Calculated properties

Task: estimate the PET-OMAD-S (machine-learned potential) result for CaBaTe2 (space group R-3m, no. 166).
Answer: lowest Γ-point phonon frequency excluding acoustic modes (imaginary reported as negative) 84.21 cm-1, mean linear thermal expansivity at 300 K 13.39 ppm/K, CTE perpendicular to c at 300 K 13.04 ppm/K, CTE ∥ c at 300 K 14.08 ppm/K, heat-capacity-weighted average of the mode Grüneisen parameters at 300 K 1.220 and heat capacity at 300 K under constant pressure 99.08 J/(mol K)

Task: estimate the r²SCAN+DMFT at 600 K with a fixed double counting, paramagnetic result for CoSi (space group P21/c, no. 14) (double counting: fixed, bands: r2scan, kelvin: 600).
Answer: DMFT spectral gap in the paramagnetic state 0.0 eV, effective mass enhancement from dynamical mean-field theory 1.23, γ_DMFT per f.u. 0.6 mJ/(mol K²), maximum persistent local moment μ_loc (one Cartesian component, paramagnetic DMFT) 0.07 Bohr magnetons and largest unscreened (instantaneous) local moment along one axis within DMFT 1.28 Bohr magnetons
In the lab, CoSi (P213) shows a Sommerfeld coefficient of 1.3 mJ/(mol K²).

Task: estimate the PBEsol+DMFT result for InAl3Ga4Mn4 (space group Imm2, no. 44).
Answer: electronic specific-heat coefficient γ 116.32 mJ/(mol K²)

Q: What does PBEsol give for cubic HgF2?
A: The mean linear thermal expansivity at 300 K is 23.10 ppm/K, the heat capacity at 300 K under constant pressure is 73.11 J/(mol K) and the entropy at 298.15 K is 102.18 J/(mol K).

Task: estimate the r2SCAN result for CrMn2Co (space group Fm-3m).
Answer: hull distance 2 meV atom⁻¹, energy of cohesion 3.84 eV/atom, DOS at the Fermi level 0.35 per eV per atom, band-structure Sommerfeld coefficient γ_band 3.28 mJ/(mol K²) and crystal density 7.22 g/cm3

Task: estimate the r²SCAN+rVV10 result for Sn3Sb (space group Imm2, no. 44).
Answer: hull distance 88 meV atom⁻¹, energy of cohesion 3.22 eV/atom, DOS at the Fermi level 0.42 per eV per atom, band-structure Sommerfeld coefficient γ_band 3.92 mJ/(mol K²), crystal density 7.16 g/cm3 and SOC-corrected formation energy 0.084 eV/atom

Q: What does PBEsol+DMFT give for Pd2PtIn (space group P4/mmm, no. 123)?
A: The electronic specific-heat coefficient γ is 5.520 mJ/(mol K²).

Task: estimate the r2SCAN result for Y4PSe3 (space group Cmmm, no. 65).
Answer: hull distance 0.0 meV atom⁻¹, energy of cohesion 5.48 eV/atom, DOS at the Fermi level 0.37 per eV per atom, band-structure Sommerfeld coefficient γ_band 7.04 mJ/(mol K²) and crystal density 5.45 g/cm3

Q: What does r2SCAN give for YLa7 (space group Fm-3m, no. 225)?
A: The hull distance is 16 meV atom⁻¹, the energy of cohesion is 3.94 eV/atom, the DOS at the Fermi level is 1.64 per eV per atom, the band-structure Sommerfeld coefficient γ_band is 31.04 mJ/(mol K²) and the crystal density is 6.02 g/cm3.

Q: What does r2SCAN give for Au2La5 (space group C2/c, no. 15)?
A: The hull distance is 24 meV atom⁻¹, the energy of cohesion is 4.30 eV/atom, the DOS at the Fermi level is 1.03 per eV per atom, the band-structure Sommerfeld coefficient γ_band is 17.01 mJ/(mol K²), the crystal density is 7.82 g/cm3 and the SOC-corrected formation energy is -0.541 eV/atom.

Task: estimate the r2SCAN result for ZrRuSn (space group P4/nmm).
Answer: hull distance 80 meV atom⁻¹, energy of cohesion 5.64 eV/atom, DOS at the Fermi level 0.28 per eV per atom, band-structure Sommerfeld coefficient γ_band 1.95 mJ/(mol K²), crystal density 8.43 g/cm3 and SOC-corrected formation energy -0.556 eV/atom

Q: What does r2SCAN give for FeZrHfGe2 (space group C2/m, no. 12)?
A: The hull distance is 49 meV atom⁻¹, the energy of cohesion is 5.53 eV/atom, the DOS at the Fermi level is 0.41 per eV per atom, the band-structure Sommerfeld coefficient γ_band is 4.85 mJ/(mol K²), the crystal density is 9.21 g/cm3 and the SOC-corrected formation energy is -0.636 eV/atom.

Task: estimate the PBEsol+DMFT result for AgCuNiSn (space group Pmmm).
Answer: electronic specific-heat coefficient γ 4.708 mJ/(mol K²)

Q: What does r2SCAN give for GaRuSc (space group P-62m, no. 189)?
A: The hull distance is 64 meV atom⁻¹, the energy of cohesion is 4.99 eV/atom, the DOS at the Fermi level is 0.66 per eV per atom, the band-structure Sommerfeld coefficient γ_band is 4.68 mJ/(mol K²) and the crystal density is 7.26 g/cm3.

Q: What does PET-MAD, harmonic, on a structure that the potential relaxed and DFT didn't give for Ga3LaO6 (space group C2/c, no. 15)?
A: The ω_upper/ω_lower of the lowest phonon gap (MLIP, 1 if none) is 1.13, the MLIP zero-point energy E_ZPE is 65.3 meV atom⁻¹ and the vibrational entropy at 298 K from a machine-learning potential is 200 J/(mol K).

Task: estimate the r²SCAN+rVV10 result for amorphous Zr0.57Sc0.35Sr0.08O1.745 (remark: a learned potential made the glass).
Answer: vibrational entropy at 300 K 2.29 k_B per atom and E_ZPE 66.9 meV atom⁻¹

Task: estimate the r2SCAN result for AlPt2La (space group P63/mmc, no. 194).
Answer: hull distance 35 meV atom⁻¹, energy of cohesion 5.92 eV/atom, DOS at the Fermi level 0.46 per eV per atom, band-structure Sommerfeld coefficient γ_band 4.36 mJ/(mol K²), crystal density 11.08 g/cm3 and SOC-corrected formation energy -1.165 eV/atom

Q: What does r²SCAN+rVV10 give for Tl3Mn2SbSe6 (space group C2/m)?
A: The hull distance is 7 meV atom⁻¹, the energy of cohesion is 3.32 eV/atom, the DOS at the Fermi level is 0.34 per eV per atom, the band-structure Sommerfeld coefficient γ_band is 9.5 mJ/(mol K²), the crystal density is 7.38 g/cm3 and the SOC-corrected formation energy is -0.541 eV/atom.

Task: estimate the r²SCAN+rVV10 result for AlNaTe2 (space group I4/mcm, no. 140).
Answer: constant-volume heat capacity (Cv, 50 K) 46.8 J/(mol K), constant-volume heat capacity (Cv, 100 K) 71.6 J/(mol K), constant-volume heat capacity (Cv, 200 K) 89.2 J/(mol K), constant-volume heat capacity (Cv, 298 K) 94.4 J/(mol K), constant-volume heat capacity (Cv, 600 K) 98.4 J/(mol K) and constant-volume heat capacity (Cv, 1000 K) 99.2 J/(mol K)

Task: estimate the r2SCAN result for WHo3B7 (space group Cmcm, no. 63) (remark: 4f levels left out).
Answer: hull distance 0.0 meV atom⁻¹, DOS at the Fermi level 0.12 per eV per atom, band-structure Sommerfeld coefficient γ_band 3.0 mJ/(mol K²), crystal density 9.70 g/cm3 and SOC-corrected formation energy -0.673 eV/atom

Q: What does r2SCAN give for Pt6InSn (space group P4/mmm)?
A: The hull distance is 0.0 meV atom⁻¹, the energy of cohesion is 5.39 eV/atom, the DOS at the Fermi level is 0.53 per eV per atom, the band-structure Sommerfeld coefficient γ_band is 10.08 mJ/(mol K²), the crystal density is 17.97 g/cm3 and the SOC-corrected formation energy is -0.392 eV/atom.

Q: What does r²SCAN+rVV10 give for amorphous In0.14As0.05Te0.09Se0.72 (remark: a learned potential made the glass)?
A: The vibrational entropy at 300 K is 5.30 k_B per atom and the E_ZPE is 23.1 meV atom⁻¹.

Q: What does r2SCAN give for CaNi2Pt (space group R-3m)?
A: The hull distance is 97 meV atom⁻¹, the energy of cohesion is 4.67 eV/atom, the DOS at the Fermi level is 0.58 per eV per atom, the band-structure Sommerfeld coefficient γ_band is 5.44 mJ/(mol K²), the crystal density is 9.36 g/cm3 and the SOC-corrected formation energy is -0.392 eV/atom.

Task: estimate the r²SCAN, harmonic, at constant volume result for Hg2Ti (space group P-3m1, no. 164).
Answer: harmonic heat capacity CV at 298 K (r2SCAN) 73.2 J/(mol K)